DFT results

* monoclinic Pd3SnSb2 in P2_1/m: r²SCAN volume of the conventional unit cell (Z = 2) 244.2 Å³